DFT results

Calculations on Mn2FeRuN4 (manganese iron ruthenium nitride) (P1, #1) with r²SCAN yield a 3d-projected local density of states at the Fermi level per eV per manganese atom of 0.50, a 3d-projected local density of states at the Fermi level per eV per iron atom of 0.85, a 4d-projected local density of states at the Fermi level per eV per ruthenium atom of 0.75 and a 2p-projected local density of states at the Fermi level per eV per nitrogen atom of 0.19.

With r2SCAN+rVV10, we obtain for Rb2BaInAs2 (rubidium barium indium arsenide) (Pmc21, #26) a 5d-projected local density of states at the Fermi level per eV per barium atom of 0.15, a 5s-projected local density of states at the Fermi level per eV per indium atom of 0.18, a 5p-projected local density of states at the Fermi level per eV per indium atom of 0.28, a 4s-projected local density of states at the Fermi level per eV per arsenic atom of 0.020 and a 4p-projected local density of states at the Fermi level per eV per arsenic atom of 0.27.

With r²SCAN, we obtain for Ca2PtAu intermetallic (Amm2, #38) a 3d-projected local density of states at the Fermi level per eV per calcium atom of 0.24, a 5d-projected local density of states at the Fermi level per eV per platinum atom of 0.11 and a 5d-projected local density of states at the Fermi level per eV per gold atom of 0.029.

With r²SCAN, we obtain for CuAgAuZn2 (Cmcm) a 3d-projected local density of states at the Fermi level per eV per copper atom of 0.087, a 4d-projected local density of states at the Fermi level per eV per silver atom of 0.035, a 5d-projected local density of states at the Fermi level per eV per gold atom of 0.055 and a 3d-projected local density of states at the Fermi level per eV per zinc atom of 0.005.

Calculations on Hf4Se5S (C2/m, #12) with r²SCAN yield a 5d-projected local density of states at the Fermi level per eV per hafnium atom of 0.38, a 4p-projected local density of states at the Fermi level per eV per selenium atom of 0.081 and a 3p-projected local density of states at the Fermi level per eV per sulfur atom of 0.017.

Calculations on HfPdAs (hafnium palladium arsenide) (P-62m, #189) with r²SCAN yield a 5d-projected local density of states at the Fermi level per eV per hafnium atom of 1.13, a 4d-projected local density of states at the Fermi level per eV per palladium atom of 0.24, a 4s-projected local density of states at the Fermi level per eV per arsenic atom of 0.031 and a 4p-projected local density of states at the Fermi level per eV per arsenic atom of 0.074.

With r²SCAN, we obtain for LaPdCuSn2 (P21/m) a 5d-projected local density of states at the Fermi level per eV per lanthanum atom of 0.66, a 4f-projected local density of states at the Fermi level per eV per lanthanum atom of 0.11, a 4d-projected local density of states at the Fermi level per eV per palladium atom of 0.22, a 3d-projected local density of states at the Fermi level per eV per copper atom of 0.11, a 5s-projected local density of states at the Fermi level per eV per tin atom of 0.052 and a 5p-projected local density of states at the Fermi level per eV per tin atom of 0.39.

With r²SCAN, we obtain for cobalt pentlandite (Co9S8) a 3d-projected local density of states at the Fermi level per eV per cobalt atom of 0.44 and a 3p-projected local density of states at the Fermi level per eV per sulfur atom of 0.10.